Computed values

r2SCAN+rVV10 run on FeVSe2 (P-4m2), at 600 K finished: size of cubic forces relative to harmonic forces in per cent for classical thermal motion = 25, Γ_4ph as a percentage of Γ_total for heat-carrying phonons = 11, percentage of κ_lat carried by phonon coherences = 2
r2SCAN run on La4Ti3O12 (R-3), at 300 K finished: size of cubic forces relative to harmonic forces in per cent for classical thermal motion = 13, Γ_4ph as a percentage of Γ_total for heat-carrying phonons = 12, percentage of κ_lat carried by phonon coherences = 23
r2SCAN run on Mg4TiN4 (P-1), at 300 K finished: size of cubic forces relative to harmonic forces in per cent for classical thermal motion = 14, Γ_4ph as a percentage of Γ_total for heat-carrying phonons = 4, percentage of κ_lat carried by phonon coherences = 5
r2SCAN run on YScO2(O2) (Cm), at 600 K finished: size of cubic forces relative to harmonic forces in per cent for classical thermal motion = 24, Γ_4ph as a percentage of Γ_total for heat-carrying phonons = 7, percentage of κ_lat carried by phonon coherences = 8
r2SCAN+rVV10 run on BaSn3S6 (P21/m), at 300 K finished: size of cubic forces relative to harmonic forces in per cent for classical thermal motion = 19, Γ_4ph as a percentage of Γ_total for heat-carrying phonons = 9, percentage of κ_lat carried by phonon coherences = 17
r2SCAN+rVV10 run on cadmium sulfide (R3m), at 300 K finished: size of cubic forces relative to harmonic forces in per cent for classical thermal motion = 24, Γ_4ph as a percentage of Γ_total for heat-carrying phonons = 37, percentage of κ_lat carried by phonon coherences = 1
r2SCAN run on olivine-type LiScSiO4, at 300 K finished: size of cubic forces relative to harmonic forces in per cent for classical thermal motion = 14, percentage of κ_lat carried by phonon coherences = 13
r2SCAN+rVV10 run on wurtzite InP (P63mc), at 600 K finished: size of cubic forces relative to harmonic forces in per cent for classical thermal motion = 25, Γ_4ph as a percentage of Γ_total for heat-carrying phonons = 43, percentage of κ_lat carried by phonon coherences = 0.00